First-principles data

Crystal, Symmetry, Method, Result
ZrRhPdCu, Pmmm, PET-OMat-S (machine-learned potential), unit-cell volume (Z = 1) 61.45 Å³; volume per atom 15.36 Å³
PtAuAl2, P21/c, DFT-r2SCAN, cell volume 262.1 Å³; number of atoms in the cell 16
InTl2, P6_3/mmc, optB86b-vdW, unit cell volume 172.7 Å³; number of formula units Z 2
NaAu3S2, Cccm, r²SCAN+rVV10, volume of the unit cell (Z = 4) 592.3 Å³
GaNbTi2, Fm-3m, DFT-PBEsol, unit-cell volume 254.7 Å³; number of atoms in the cell 16; volume per atom 15.92 Å³
Pb4Po3Te, Pm-3m, DFT-PBEsol, unit cell volume (8 atoms) 280.1 Å³
hexagonal FeGe, P6/mmm, DFT-r2SCAN, conventional cell volume (Z = 3) 88.51 Å³
Sn4SeS3C4N4F4, Pm, optPBE-vdW, conventional cell volume (Z = 1) 414.9 Å³
SnHfS4, P-3m1, r²SCAN+D3(BJ), unit-cell volume (Z = 1) 135.4 Å³
Zr3SnO, Pm-3m, PBEsol+U, cell volume 88.28 Å³; number of atoms in the cell 5
MgGeO3, R3c, r²SCAN+rVV10, "unit cell volume (hexagonal axes, 30 atoms) 281.7 Å³"
AsTeSe2, C2/c, r²SCAN+D4, conventional cell volume (32 atoms) 1028 Å³; volume per atom 32.11 Å³
V9RhCr2Mg6O24, P-1, r²SCAN+U, unit cell volume (Z = 1) 448.6 Å³
NiCo8Rh15S32, R-3m, DFT-r2SCAN, "volume of the conventional unit cell (hexagonal axes, Z = 3) 2829 Å³"
Sc3InN4, R-3m, DFT-PBE, volume of the conventional unit cell (hexagonal axes) 285.8 Å³; number of formula units Z 3
AlK2H5, P4/mmm, r²SCAN+D3(BJ), conventional cell volume 120.0 Å³; number of atoms in the cell 8
GaCoY, Pnma, DFT-r2SCAN, unit cell volume (12 atoms) 218.3 Å³
ordered Mo1.5W0.5O3, R3, DFT-r2SCAN, "volume of the unit cell (hexagonal axes, 30 atoms) 316.5 Å³; volume per atom 10.55 Å³"
BiLa2, I4/mmm, DFT-r2SCAN, cell volume 412.2 Å³; number of formula units Z 4
BiIn2LiS2, I-4m2, DFT-PBEsol, unit cell volume (Z = 2) 319.7 Å³; volume per atom 26.65 Å³
Ti3W2Ir3, P63/mcm, DFT-PBE, volume of the conventional unit cell 262.4 Å³; number of atoms in the cell 16; volume per atom 16.40 Å³
IrIn19Bi12O48, R-3, HSEsol, "unit-cell volume (hexagonal axes, Z = 3) 3410 Å³"
CNSOF5, Pnma, r²SCAN+rVV10, conventional cell volume (36 atoms) 460.8 Å³
rhombohedral KNbO3, R3m, DFT (LDA), "unit cell volume (hexagonal axes, 15 atoms) 186.5 Å³"
CdCu2SiTe4, Aem2, DFT-HSE06, volume of the conventional unit cell (Z = 4) 907.7 Å³
SrCdCl4, I41/a, DFT-r2SCAN, conventional cell volume 654.0 Å³; number of atoms in the cell 24
TiBaS3, Pm-3m, DFT-r2SCAN, cell volume 112.0 Å³; number of atoms in the cell 5; volume per atom 22.40 Å³
Co2NbMg, P4/mmm, DFT-r2SCAN, unit cell volume (4 atoms) 58.00 Å³
AlB2-type VB2, -, DFT-PBEsol, unit-cell volume 22.99 Å³; number of formula units Z 1
CsCl-type RhMn, -, DFT-r2SCAN, unit cell volume (Z = 1) 27.94 Å³
CaLi2SiO4, I-42m, PET-OMAD-S (machine-learned potential), cell volume (16 atoms) 162.5 Å³
CuPt-ordered GaInSb2, R3m, DFT-PBEsol, unit cell volume (hexagonal axes) 376.8 Å³; number of formula units Z 3